Computed values

- ordered Ba1.5Sr1.5Mg (space group Immm): r2SCAN meta-GGA bulk modulus K 13 GPa
- potassium lithium beryllium fluoride KLiBeF4 (space group P6_3): r2SCAN meta-GGA bulk modulus K 38 GPa
- perovskite YRuO3: r2SCAN meta-GGA bulk modulus K 204 GPa
- intermetallic Mg4RhAu (space group C2/m): r2SCAN meta-GGA bulk modulus K 68 GPa
- Sc2In3 (space group P4/m): r2SCAN meta-GGA bulk modulus K 69 GPa
- Ba11 F1 H24 K1 O3 Ru4 (space group P4/m): r2SCAN meta-GGA bulk modulus K 54 GPa
- In3 N2 Sb1 (space group P31m): PET-OMAD-S (machine-learned potential) bulk modulus K 81 GPa
- intermetallic Ba4Zn3In (space group I4/mmm): r2SCAN meta-GGA bulk modulus K 23 GPa
- As2 Ca1 Ga1 O2 Sc1 Zn1 (space group R3m): r2SCAN meta-GGA bulk modulus K 65 GPa
- Ca2 Ge1 Se3 (space group P-3m1): PET-OMAD-S (machine-learned potential) bulk modulus K 52 GPa
- calcium silver chromium fluoride CaAg2CrF8 (space group P2/m): r2SCAN+U bulk modulus K 31 GPa
- TiCu (space group Pmma): MACE-MPA-0 (machine-learned potential) bulk modulus K 121 GPa
- lead tantalum fluoride PbTaF7 (space group P2_1/m): r2SCAN meta-GGA bulk modulus K 55 GPa
- gold antimonide AuSb5 (space group C2/m): r2SCAN+rVV10 bulk modulus K 67 GPa
- intermetallic YRuIrGa2 (space group I-4m2): r2SCAN meta-GGA bulk modulus K 137 GPa
- Gd1 Mn1 O6 Rh1 Sr1 (space group Pc): r2SCAN+U bulk modulus K 181 GPa